| Crystal | Space group | Case | Functional | Remark | Result |
|---|---|---|---|---|---|
| aluminum nitride (AlN) | - | Ca$_{\mathrm{Al}}$-Y$_{\mathrm{Al}}$ | DFT (r2SCAN) | - | energy of the lowest-lying structure found with net charge -1 and pair distance 4.37 Å, referenced to the closest pair -0.16 eV |
| C8H4O8Pb2 | P-1 | - | r²SCAN + SOC | - | valence-band spin splitting 0.00 meV; valence-band spin-splitting strength α$_v$ 0.00 eV Å; CB spin splitting 0.00 meV; conduction band spin splitting parameter α$_c$ 0.00 eV Å |
| Rb$_2$NpI$_4$Cl$_2$ | C2/m | - | r²SCAN+U | - | average QTAIM atomic volume of Rb 32.1 Å^3; average QTAIM atomic volume of Np 20.2 Å^3; average QTAIM atomic volume of I 53.1 Å^3; average QTAIM atomic volume of Cl 35.7 Å^3 |
| MoSi2-type Au$_2$Al | - | - | r²SCAN+SOC | - | electronic density of states near the Fermi level (within about 0.4 eV) 0.233 states/eV per atom |
| VMo$_2$Ir$_3$ | Pmmm | - | DFT (r2SCAN) | - | elastic stiffness constant C$_{11}$ 635 GPa; elastic stiffness constant C$_{12}$ 223 GPa; elastic stiffness constant C$_{13}$ 98.1 GPa; elastic stiffness constant C$_{22}$ 533 GPa; elastic stiffness constant C$_{23}$ 228 GPa; elastic stiffness constant C$_{33}$ 624 GPa |
| Ca2Ni4ZnGe3 | P-4m2 | - | DFT (r2SCAN) | - | Ca 3d projected DOS at the Fermi level (states/eV per Ca atom) 0.38; Ni 3d projected DOS at the Fermi level (states/eV per Ni atom) 0.64; Zn 3d projected DOS at the Fermi level (states/eV per Zn atom) 0.013; Ge 4s projected DOS at the Fermi level (states/eV per Ge atom) 0.041; Ge 4p projected DOS at the Fermi level (states/eV per Ge atom) 0.55 |
| SrSnSeS | Pmm2 | - | r²SCAN+rVV10 | - | V$_{zz}$ at the Sr nucleus -1.23 ×10²¹ V/m²; EFG asymmetry parameter η at the Sr site 0.20; Sr quadrupolar coupling magnitude 9.10 MHz; position of the highest-frequency peak in the strontium NQR spectrum 1.51 MHz; V$_{zz}$ at the Sn nucleus -1.79 ×10²¹ V/m²; EFG asymmetry parameter η at the Sn site 0.00 |
| NaMgAsO$_4$ | I-4 | - | DFT (r2SCAN) | - | ab-plane effective electron mass 0.50 m_e; effective mass of electrons along the crystallographic c axis 0.47 m_e |
| Mg$_4$La$_2$PdAu | Amm2 | Pt$_{\mathrm{Au}}$, on 1 of 4 sublattice sites | r²SCAN+rVV10 | - | substitution energy -0.83 eV |
| GaAlCrF$_6$ | C2 | - | r²SCAN+U | - | V$_{zz}$ at the Ga nucleus 2.73 ×10²¹ V/m²; EFG asymmetry parameter η at the Ga site 0.02; Ga quadrupolar coupling magnitude 11.3 MHz; position of the highest-frequency peak in the gallium NQR spectrum 5.64 MHz; V$_{zz}$ at the Al nucleus 0.42 ×10²¹ V/m²; EFG asymmetry parameter η at the Al site 0.22 |
| NbCr | Pm-3m | - | DFT (r2SCAN) | metallic, and in good metals electrons carry most of the heat | B/G 3.16; speed of sound (longitudinal) 5.63 km s⁻¹; shear sound velocity 2.65 km s⁻¹; average sound velocity 2.99 km s⁻¹; T$_D$ 361 K; κ$_{ph}$,min 1.0 W m⁻¹ K⁻¹ |
| Tb$_2$OSeF$_2$ | P6$_3$/m | - | DFT (r2SCAN) | - | mean atomic volume 16.1 Å3/atom |
| Cs2MnF5 | P4/mmm | - | PBEsol+SOC | - | max. atomic spin moment m$_s$ 3.579 Bohr magnetons; max. abs. orbital moment on a single atom 0.033 Bohr magnetons |
| ScZrCu | Fmmm | - | DFT (r2SCAN) | - | absorptive part of the interband relative permittivity at 0.5 eV 54; absorptive part of the interband relative permittivity at 0.75 eV 71; absorptive part of the interband relative permittivity at 1 eV 71; absorptive part of the interband relative permittivity at 1.25 eV 51; absorptive part of the interband relative permittivity at 1.5 eV 39; absorptive part of the interband relative permittivity at 2 eV 20 |
| LiSc$_2$BiO$_6$ | R3 | - | SevenNet-l3i5 (machine-learned potential) | - | elastic modulus C$_{44}$ 49.47 GPa; VRH Poisson's ratio 0.285 |
| Nb$_2$AuC | R-3m | (10-10)-plane biaxial strain: +0.5% | DFT (r2SCAN) | - | electronic density of states near the Fermi level (within about 0.2 eV) 0.496 states/eV per atom; ⟨v$_F$⟩ 4.875 10⁵ m/s; energy relative to the unstrained structure 0.760 meV atom⁻¹; half-trace of the in-plane stress tensor (compression negative) 1.711 GPa |
| potassium hexafluorotitanate (K$_2$TiF$_6$) | P6$_3$mc | conduction electrons | r²SCAN + SOC | The electrons are so heavy that they may hop rather than move in bands, which the calculation assumes | peak thermoelectric power factor per relaxation time at 300 K 4.4 ×10¹⁰ W/(m K² s); peak thermoelectric power factor per relaxation time at 600 K 2.9 ×10¹⁰ W/(m K² s); peak thermoelectric power factor per relaxation time at 900 K 2.1 ×10¹⁰ W/(m K² s) |
| Sc$_{11}$Cu$_4$Al$_9$ | Cmmm | - | DFT (r2SCAN) | - | real part of the relative permittivity at 633 nm -0.13; imaginary permittivity ε″ at 633 nm 22 |
| Sm5Ru2O12 | C2/m | - | DFT (r2SCAN) | - | spacing between the uppermost valence band and the next one of like spin 0.12 eV |
| Al$_2$CrO$_5$ | C2/c | - | r²SCAN+U | - | vibrational Helmholtz energy A$_{vib}$ at 50 K 87 meV atom⁻¹; vibrational Helmholtz energy A$_{vib}$ at 100 K 87 meV atom⁻¹; vibrational Helmholtz energy A$_{vib}$ at 200 K 83 meV atom⁻¹; vibrational Helmholtz energy A$_{vib}$ at 298 K 74 meV atom⁻¹; vibrational Helmholtz energy A$_{vib}$ at 600 K 14 meV atom⁻¹; vibrational Helmholtz energy A$_{vib}$ at 1000 K -119 meV atom⁻¹ |
| La$_2$PdGa$_{10}$ | I4/mmm | - | DFT (r2SCAN) | - | 400–700 nm absorption cross section per volume of a sphere in water in the small-particle limit 11 μm²/μm³; 700–1350 nm absorption cross section per volume of a sphere in water in the small-particle limit 3.8 μm²/μm³ |
| NbFe4In | F-43m | - | DFT (r2SCAN) | - | net magnetic moment μ 1.34 μB per atom |
| MgSb2O4 | P42/mbc | O vacancy, site 8h at 0.13 0.4 0 | r²SCAN with HSE06 band edges | further charges may be stable | no-phonon line energy for hole trapping by the defect in charge state +1 1.90 eV; lattice relaxation energy for hole capture by the +1 charge state 1.54 eV; mean phonon energy of the q → q + 1 hole-capture transition with q = +1 27 meV; lower bound to the Huang-Rhys S factor for hole capture at a centre in charge state +1 57.1; classical barrier for nonradiative hole capture in charge state +1 0.02 eV |
| RhPdAuBi | F-43m | - | DFT (r2SCAN) | - | number of electrons in occupied 6s states per Bi atom 1.8; centroid of the occupied Bi 6s PDOS (E$_F$ = 0) -11.30 eV; number of electrons in occupied 6p states per Bi atom 3.1; centroid of the occupied Bi 6p PDOS (E$_F$ = 0) -4.30 eV |